When MgZnO2 [No. 156] is calculated with PBEsol, the volume of the conventional unit cell (12 atoms) is 142.4 Å³. When IrPtSi2 [No. 25] is calculated with r2SCAN, the volume of the conventional unit cell (Z = 1) is 56.77 Å³ and the volume per atom is 14.19 Å³. When Ag2Sc4BiAsSe4 [No. 21] is calculated with r2SCAN, the volume of the conventional unit cell is 697.7 Å³, the number of formula units Z is 2 and the volume per atom is 29.07 Å³. When Pb2SSe [R-3m] is calculated with PET-MAD-S 1.6 (machine-learned potential), the volume of the conventional unit cell (hexagonal axes) is 337.6 Å³ and the number of formula units Z is 3. When Sc(SO4)Br [No. 62] is calculated with r2SCAN+rVV10, the volume of the conventional unit cell (28 atoms) is 460.9 Å³. When C7H3F2Sb [No. 11] is calculated with r2SCAN+D4, the volume of the conventional unit cell is 333.6 Å³ and the number of formula units Z is 2. We ran PET-MAD-S 1.6 (machine-learned potential) on PbSnHfTiO6 [No. 216] and found that its volume of the conventional unit cell (Z = 4) is 521.0 Å³. When NbAu2Ag [No. 123] is calculated with PET-OMAD-S (machine-learned potential), the volume of the conventional unit cell (4 atoms) is 67.42 Å³. When wurtzite gallium(III) arsenide [No. 186] is calculated with PBE, the volume of the conventional unit cell (Z = 2) is 95.95 Å³. When TlNi3ScHf3Te8 [P3m1] is calculated with r2SCAN, the volume of the conventional unit cell (16 atoms) is 451.7 Å³. We ran r2SCAN on SrCoS2O8 [No. 12] and found that its volume of the conventional unit cell (Z = 2) is 311.9 Å³. We ran LDA on Cd3ZnTe4 [No. 8] and found that its volume of the conventional unit cell is 496.1 Å³, its number of formula units Z is 2 and its volume per atom is 31.00 Å³. When BaSrSc2Te6 [No. 8] is calculated with PET-OMat-S (machine-learned potential), the volume of the conventional unit cell is 768.5 Å³ and the number of formula units Z is 2. We ran r2SCAN+U on CsCaCrF6 [No. 74] and found that its volume of the conventional unit cell is 626.0 Å³, its number of formula units Z is 4 and its volume per atom is 17.39 Å³. When Ti2AlN MAX phase is calculated with PET-MAD-S 1.6 (machine-learned potential), the volume of the conventional unit cell is 105.2 Å³ and the number of atoms in the cell is 8. We ran BLYP on PtAu [No. 166] and found that its volume of the conventional unit cell (hexagonal axes, Z = 3) is 107.1 Å³.